Computed values

compound	symmetry	method	result
Pd3PtGe2Si2	#6	SevenNet-l3i5 (machine-learned potential)	unit-cell volume (8 atoms) 128.0 Å³
silicon diselenide (SiSe2)	#205	LDA	unit-cell volume 224.9 Å³; number of formula units Z 4; volume per atom 18.74 Å³
MnRh2Se4	#12	r2SCAN+rVV10	unit-cell volume (14 atoms) 271.9 Å³
Ni3Sn3Bi	#8	PBE	unit-cell volume (14 atoms) 268.4 Å³